Simulation summary

At the r2SCAN shifted to the HSE06 gap level, CsUBS4 (space group P2_1/m, monoclinic) shows a long-wavelength refractive index of 2.29, an optical dielectric constant of 5.23, a RI at 589 nm of 2.51, a birefringence in the long-wavelength limit of 0.180, a birefringence (λ = 589 nm) of 0.334 and a photon energy hν at the 1 per micron onset of direct absorption of 2.14 eV.